DFT results

According to r2SCAN+rVV10, MoSi2 (110)/1L MoTe2 has an unrelaxed W_sep of 0.867 J/m2, an interlayer distance of 2.85 Å and a work function Φ of the contact of 4.18 eV.
At the r2SCAN+rVV10 level, Al (111)/1L PtSe2 shows an unrelaxed W_sep of 0.676 J/m2, an interlayer distance of 2.581 Å and a work function Φ of the contact of 4.084 eV.
According to r2SCAN+rVV10, ZrC (100)/1L MoSe2 has an unrelaxed W_sep of 0.574 J/m2, an interlayer distance of 3.14 Å, a work function Φ of the contact of 4.01 eV and a sheet-induced vacuum level shift of 0.152 eV.
According to r2SCAN+rVV10, 1T-TaS2/1L ZrS3 has an unrelaxed W_sep of 0.276 J/m2, an interlayer distance of 3.29 Å and a work function Φ of the contact of 5.20 eV.
According to r2SCAN+rVV10, Al (110)/1L Bi2Se3 (remark: the sheet didn't stay whole) has an unrelaxed W_sep of 1.625 J/m2, an interlayer distance of 2.193 Å, a work function Φ of the contact of 4.128 eV and a sheet-induced vacuum level shift of 0.646 eV.
At the r2SCAN+rVV10 level, NbSe2/1L InSe shows an unrelaxed W_sep of 0.249 J/m2, an interlayer distance of 3.38 Å, a work function Φ of the contact of 5.801 eV and a sheet-induced vacuum level shift of -0.207 eV.
According to r2SCAN+rVV10, Mo (110)/1L WSi2N4 has an unrelaxed W_sep of 0.850 J/m2, an interlayer distance of 2.40 Å, a work function Φ of the contact of 4.85 eV and a sheet-induced vacuum level shift of -1.69 eV.
According to r2SCAN+rVV10, Co (10-10)/1L ZrNCl has an unrelaxed W_sep of 0.439 J/m2, an interlayer distance of 2.69 Å, a work function Φ of the contact of 4.84 eV and a sheet-induced vacuum level shift of -0.142 eV.
At the r2SCAN+rVV10 level, TaC (100)/1L SnO shows an unrelaxed W_sep of 0.715 J/m2, an interlayer distance of 2.98 Å, a work function Φ of the contact of 3.62 eV and a sheet-induced vacuum level shift of -0.179 eV.
According to r2SCAN+rVV10, Cu3Au (111)/1L MoSe2 has an unrelaxed W_sep of 0.689 J/m2, an interlayer distance of 2.70 Å, a work function Φ of the contact of 5.19 eV and a sheet-induced vacuum level shift of -0.773 eV.
At the r2SCAN+rVV10 level, monolayer PdSe2 on Pd(111) shows an unrelaxed W_sep of 1.876 J/m2, an interlayer distance of 2.058 Å, a work function Φ of the contact of 5.315 eV and a sheet-induced vacuum level shift of -0.284 eV.
At the r2SCAN+rVV10 level, monolayer GeS on TiC(100) (remark: the sheet didn't stay whole) shows an unrelaxed W_sep of 1.32 J/m2, an interlayer distance of 2.44 Å, a work function Φ of the contact of 4.68 eV and a sheet-induced vacuum level shift of 0.556 eV.